According to r2SCAN, a single molybdenum impurity atom in MoAg₄₀Au₁₅ [P1] (remark: with the Mo on Ag) has a solution energy E_sol of the solute of 1.94 eV, an E_sol(dopant) at the solubility limit of 1.94 eV, a volume change per dopant atom of 0.6 Å3 and an Eb (solute–vacancy) of -0.01 eV.